Calculated properties

## intermetallic YPd₄Al₈ [No. 139]
r2SCAN meta-GGA results
hull distance: 38 meV atom⁻¹
cohesive energy per atom: 4.54 eV per atom
total DOS at the Fermi energy: 0.25 per eV per atom
unrenormalised electronic heat capacity coefficient: 7.5 mJ/(mol K²)
density: 5.82 g/cm³

## intermetallic VNi₄Al₃ [No. 123]
r2SCAN meta-GGA results
hull distance: 30 meV atom⁻¹
cohesive energy per atom: 4.79 eV per atom
total DOS at the Fermi energy: 0.53 per eV per atom
unrenormalised electronic heat capacity coefficient: 10.00 mJ/(mol K²)
density: 6.41 g/cm³

## intermetallic LaRhGa [No. 62]
r2SCAN meta-GGA results
hull distance: 0.0 meV atom⁻¹
cohesive energy per atom: 4.95 eV per atom
total DOS at the Fermi energy: 0.51 per eV per atom
unrenormalised electronic heat capacity coefficient: 3.63 mJ/(mol K²)
density: 8.28 g/cm³

## barium zirconium oxide Ba₃Zr₂O₆ [No. 139]
r2SCAN, harmonic results
edge wavenumber ratio ν_high/ν_low for the first gap in the r2SCAN lattice vibration spectrum (1 in the absence of a gap): 1.11
E_ZPE (r2SCAN): 45.0 meV atom⁻¹
vibrational contribution to the entropy at 298 K using the r²SCAN functional: 312 J/(mol K)

## intermetallic Cr₃RuRh₆ [No. 11]
r2SCAN meta-GGA results
hull distance: 27 meV atom⁻¹
cohesive energy per atom: 5.05 eV per atom
total DOS at the Fermi energy: 0.93 per eV per atom
unrenormalised electronic heat capacity coefficient: 21.9 mJ/(mol K²)
density: 10.73 g/cm³

## Y4Ni3Rh [Pmm2]
r2SCAN meta-GGA results
hull distance: 9 meV atom⁻¹
cohesive energy per atom: 4.97 eV per atom
total DOS at the Fermi energy: 0.70 per eV per atom
unrenormalised electronic heat capacity coefficient: 13.20 mJ/(mol K²)
density: 6.45 g/cm³

## Hg2PuF4 [C2/m]
r2SCAN+U results
hull distance: 144 meV atom⁻¹
total DOS at the Fermi energy: 0.64 per eV per atom
unrenormalised electronic heat capacity coefficient: 10.64 mJ/(mol K²)
density: 7.12 g/cm³
total DOS at the Fermi energy calculated with SOC: 0.65 per eV per atom

## intermetallic Ca₂NiRh₂ [No. 71]
r2SCAN meta-GGA results
hull distance: 60 meV atom⁻¹
cohesive energy per atom: 4.25 eV per atom
total DOS at the Fermi energy: 0.53 per eV per atom
unrenormalised electronic heat capacity coefficient: 6.30 mJ/(mol K²)
density: 5.90 g/cm³

## In₃AsSb₂ [No. 156]
DFT (PBEsol) results
lowest q = 0 optical phonon frequency ν_opt (minus sign if imaginary): 31.65 1/cm
direction-averaged CLTE at 300 K: 5.615 10⁻⁶/K
macroscopic Grüneisen parameter at 300 K: 0.632
Cp (300 K): 145.20 J/(mol K)
standard entropy at 298.15 K: 256.80 J/(mol K)

## intermetallic Hf₄ZrRh [No. 123]
PBEsol+DMFT results
Sommerfeld coefficient γ: 14.178 mJ/(mol K²)

## intermetallic MgAg₆Al₆ [No. 191]
r2SCAN meta-GGA results
hull distance: 59 meV atom⁻¹
cohesive energy per atom: 3.13 eV per atom
total DOS at the Fermi energy: 0.21 per eV per atom
unrenormalised electronic heat capacity coefficient: 6.4 mJ/(mol K²)
density: 6.19 g/cm³

## VCoIr6 [P4/mmm]
r2SCAN meta-GGA results
hull distance: 30 meV atom⁻¹
cohesive energy per atom: 6.77 eV per atom
total DOS at the Fermi energy: 0.78 per eV per atom
unrenormalised electronic heat capacity coefficient: 14.72 mJ/(mol K²)
density: 19.14 g/cm³
spin-orbit-corrected formation energy per atom: -0.249 eV per atom

## strontium niobium tungsten nitride Sr₂NbWN₅ [No. 36]
r2SCAN meta-GGA results
lattice vibrational entropy at 50 K: 18.0 J/(mol K)
lattice vibrational entropy at 100 K: 58.5 J/(mol K)
lattice vibrational entropy at 200 K: 135.9 J/(mol K)
lattice vibrational entropy at 298 K: 198.9 J/(mol K)
lattice vibrational entropy at 600 K: 332.1 J/(mol K)
lattice vibrational entropy at 1000 K: 441.0 J/(mol K)

## magnesium gallium nitride Mg₆Ga₂N [No. 225]
PET-OMAD-S (machine-learned potential) results
lowest q = 0 optical phonon frequency ν_opt (minus sign if imaginary): 79.32 1/cm
direction-averaged CLTE at 300 K: 19.06 10⁻⁶/K
macroscopic Grüneisen parameter at 300 K: 1.472
Cp (300 K): 207.45 J/(mol K)
standard entropy at 298.15 K: 262.44 J/(mol K)

## intermetallic NbPt₂ [No. 227]
PBEsol+DMFT results
Sommerfeld coefficient γ: 10.335 mJ/(mol K²)

## titanium gallium arsenide Ti₆Ga₂As [No. 189], (101̄0) surface, film thickness 18.1 Å
PBEsol+DMFT results
Sommerfeld coefficient γ: 28.521 mJ/(mol K²)